Simulation summary

DFT (r2SCAN) run on monoclinic lithium chromium zirconium sulfide Li₃Cr₂ZrS₆ [C2/m, monoclinic] finished: conventional cell volume = 405.1 Å³, number of atoms in the cell = 24, volume per atom = 16.88 Å³
DFT (PBEsol) run on Li2InAlS4 [I-4] finished: conventional cell volume = 335.0 Å³, number of formula units Z = 2
DFT (r2SCAN) run on Bi2Sn2O7 [Cc] finished: conventional cell volume = 1236 Å³, number of formula units Z = 8
r2SCAN+rVV10 run on hexagonal scandium cobalt aluminum silicide Sc₃CoAl₃Si₂ [P-62m, hexagonal] finished: conventional cell volume (9 atoms) = 146.9 Å³, volume per atom = 16.32 Å³
EAM (force field) run on Ti4Fe5Al [P4/mmm] finished: conventional cell volume (Z = 1) = 140.0 Å³
DFT (PBEsol) run on rhombohedral scandium indium nitride ScInN₂ [R-3m, rhombohedral] finished: conventional cell volume (hexagonal axes) = 142.6 Å³, number of formula units Z = 3
hybrid DFT (HSE06) run on monoclinic La₃BiThO₄Te [Pm, monoclinic] finished: conventional cell volume = 441.6 Å³, number of atoms in the cell = 20
DFT (PBE) run on Co4SiGe [P-6m2] finished: conventional cell volume = 66.73 Å³, number of formula units Z = 1
DFT (r2SCAN) run on trigonal Na₂BaMg(PO₄)₂ [P-3, trigonal] finished: conventional cell volume = 169.4 Å³, number of formula units Z = 1
DFT (PBEsol) run on aragonite (CaCO₃) finished: conventional cell volume = 221.8 Å³, number of formula units Z = 4
revPBE run on W finished: conventional cell volume (2 atoms) = 32.62 Å³, volume per atom = 16.31 Å³
PET-OMat-S (machine-learned potential) run on monoclinic platinum nickel silicide PtNi₃Si₄ [Pm, monoclinic] finished: conventional cell volume = 103.7 Å³, number of formula units Z = 1, volume per atom = 12.97 Å³
DFT (r2SCAN) run on tetragonal Eu₂AlSiO₆ [P4/mmm, tetragonal] finished: conventional cell volume (Z = 1) = 101.2 Å³
DFT (PBE) run on CsCl-type RuAl finished: conventional cell volume (Z = 1) = 27.13 Å³, volume per atom = 13.57 Å³
DFT (PBEsol) run on orthorhombic Hf₂ZrSiO₈ [Cmmm, orthorhombic] finished: conventional cell volume (24 atoms) = 269.9 Å³, volume per atom = 11.25 Å³
PET-OMat-S+D3(BJ) (machine-learned potential) run on tetragonal Zn₃Se₂Te [I-4m2, tetragonal] finished: conventional cell volume (Z = 2) = 293.6 Å³
r2SCAN+rVV10 run on triclinic C₁₅H₁₆F₃NO₄ [P-1, triclinic] finished: conventional cell volume = 714.5 Å³, number of formula units Z = 2
DFT (PBEsol) run on tetragonal Fe-Ni compound FeNi₆ [I4/mmm, tetragonal] finished: conventional cell volume (14 atoms) = 146.8 Å³
DFT (r2SCAN) run on LiBeAs [P4/nmm] finished: conventional cell volume = 86.52 Å³, number of formula units Z = 2
SOGGA11 run on monoclinic V₃C₂N [C2/m, monoclinic] finished: conventional cell volume = 109.2 Å³, number of atoms in the cell = 12, volume per atom = 9.099 Å³
DFT (r2SCAN) run on L21 Pd₂ZrSn finished: conventional cell volume (16 atoms) = 286.6 Å³
DFT (r2SCAN) run on tetragonal Ta-Pd-Sn compound TaPd₁₂Sn₃ [P4/mmm, tetragonal] finished: conventional cell volume (Z = 1) = 253.4 Å³
DFT (r2SCAN) run on cubic lithium boride LiB₆ [Pm-3m, cubic] finished: conventional cell volume = 70.42 Å³, number of atoms in the cell = 7, volume per atom = 10.06 Å³
DFT (r2SCAN) run on RaSn2 [P-3m1] finished: conventional cell volume (12 atoms) = 497.4 Å³, volume per atom = 41.45 Å³